r2SCAN meta-GGA run on orthorhombic HfTi5 in Immm finished: hafnium 5d density of states at the Fermi energy per eV per hafnium atom = 0.43, titanium 3d density of states at the Fermi energy per eV per titanium atom = 0.58
r2SCAN meta-GGA run on LaTiIr in P4/nmm finished: lanthanum 5d density of states at the Fermi energy per eV per lanthanum atom = 1.38, lanthanum 4f density of states at the Fermi energy per eV per lanthanum atom = 0.14, titanium 3d density of states at the Fermi energy per eV per titanium atom = 1.30, iridium 5d density of states at the Fermi energy per eV per iridium atom = 0.33
r2SCAN meta-GGA run on La12In3Bi in P4/mmm finished: lanthanum 5d density of states at the Fermi energy per eV per lanthanum atom = 1.25, lanthanum 4f density of states at the Fermi energy per eV per lanthanum atom = 0.13, indium 5s density of states at the Fermi energy per eV per indium atom = 0.014, indium 5p density of states at the Fermi energy per eV per indium atom = 0.57, bismuth 6s density of states at the Fermi energy per eV per bismuth atom = 0.011, bismuth 6p density of states at the Fermi energy per eV per bismuth atom = 0.22
r2SCAN meta-GGA run on trigonal Ti3TaAl2 in P-3m1 finished: titanium 3d density of states at the Fermi energy per eV per titanium atom = 1.36, tantalum 5d density of states at the Fermi energy per eV per tantalum atom = 1.31, aluminum 3p density of states at the Fermi energy per eV per aluminum atom = 0.24